Simulation summary

formula, method, volume of the conventional unit cell (2 atoms) [Å³], volume per atom [Å³]
CsCl-type indium(II) telluride, r2SCAN meta-GGA, 57.52, 28.76